Calculated properties

According to isotropic Eliashberg theory in r²SCAN, Y4ZnS3 (I4/mmm) has a superconducting temperature by isotropic Eliashberg theory in r2SCAN, with any correction for spin-orbit coupling of 0.0 K. According to isotropic Eliashberg theory in r²SCAN, cubic intermetallic MoAl₁₂ (Im3̄, no. 204) has a superconducting temperature by isotropic Eliashberg theory in r2SCAN, with any correction for spin-orbit coupling of 0.0 K.